Simulation summary

compound & space group & theory & result \\
\hline
GeSi$_2$ & Cm, no. 8 & PBE & volume of the unit cell 514.0 Å³; number of atoms in the cell 24; volume per atom 21.42 Å³ \\
defect chalcopyrite mercury gallium telluride & I$\bar{4}$, no. 82 & PBEsol & cell volume (Z = 2) 438.6 Å³ \\
Zr$_2$LaKO$_6$ & Amm2, no. 38 & SevenNet-0 (machine-learned potential) & cell volume (Z = 2) 295.5 Å³ \\
SnSi3S6 & R3 & LDA & unit cell volume (hexagonal axes, 30 atoms) 597.3 Å³ \\
BiSb5As6 & Cm & PBE & unit cell volume (24 atoms) 657.7 Å³ \\
VMnRh2 & P4/mmm & r2SCAN & unit-cell volume (4 atoms) 54.56 Å³ \\
Hf$_3$Sr$_2$N$_5$ & R$\bar{3}$m, no. 166 & r2SCAN & unit cell volume (hexagonal axes) 819.0 Å³; number of formula units Z 6; volume per atom 13.65 Å³ \\
LuNaPo$_2$ & R$\bar{3}$m, no. 166 & PBEsol & unit cell volume (hexagonal axes, Z = 3) 385.0 Å³ \\